CaTiN2 (space group Cmc21)
functional: RPBE
remark: −0.43 eV and −0.31 eV on other faces
H adsorption energy (RPBE): -0.11 eV

(001) tetragonal HoCo2Ge2 surface (space group I4/mmm, no. 139)
functional: RPBE
H adsorption energy (RPBE): -0.13 eV